formula & space group & case & functional & electronic heat capacity coefficient γ [mJ/(mol K²)] \\
\hline
L12 Ni$_3$Ge & - & - & PBEsol+DMFT & 7.876 \\
CrIr4 & - & (110) film, about 8 Å thick ({210} on the underlying cubic axes) & PBEsol+DMFT & 22.360 \\
CoMoP2 & P63/mmc & - & PBEsol+DMFT & 5.508 \\
orthorhombic V$_2$HfC$_2$ & #71 & - & PBEsol+DMFT & 4.290 \\